* BaCdOTe (Cmcm): rev-vdW-DF2 conventional cell volume (16 atoms) 412.4 Å³, volume per atom 25.77 Å³